Calculated properties

HgNa [No. 166] by WC (remark: doubtful: it includes the strain energy of another functional's geometry) → energy relative to the Cmcm structure 99.67 meV/atom